Calculated properties

At the r²SCAN level, InZnCa (Pnma) shows an energy above hull of 0.0 meV/atom, a cohesive energy of 2.45 eV/atom, a states at Fermi level of 0.36 per eV per atom, an unenhanced Sommerfeld coefficient of 2.55 mJ/(mol K²) and a density of 5.16 g/cm³. At the r²SCAN level, Al5FeY (P4/mmm) shows an energy above hull of 37 meV/atom, a cohesive energy of 4.17 eV/atom, a states at Fermi level of 0.28 per eV per atom, an unenhanced Sommerfeld coefficient of 4.62 mJ/(mol K²) and a density of 3.79 g/cm³. According to r²SCAN, lutetium oxysulfide (Lu2O2S) (P-3m1) has an isochoric heat capacity (50 K) of 21.5 J/(mol K), an isochoric heat capacity (100 K) of 52.0 J/(mol K), an isochoric heat capacity (200 K) of 88.5 J/(mol K), an isochoric heat capacity (298 K) of 104.5 J/(mol K), an isochoric heat capacity (600 K) of 119.0 J/(mol K) and an isochoric heat capacity (1000 K) of 122.5 J/(mol K). At the r²SCAN level, RhNi3Ca2As4 (P-4m2) shows an energy above hull of 25 meV/atom, a cohesive energy of 4.25 eV/atom, a states at Fermi level of 0.55 per eV per atom, an unenhanced Sommerfeld coefficient of 12.9 mJ/(mol K²) and a density of 6.60 g/cm³.